Calculated properties

hybrid DFT (HSE06) predicts that CdAlSbTe (R3m) has a calculated Eg of 1.70 eV.

r²SCAN+U predicts that Rb3Pb2MnF9 (P-3m1) has an effective hole mass parallel to the ab plane of 1.4 m_e and a hole effective mass along [001] of 1.7 m_e.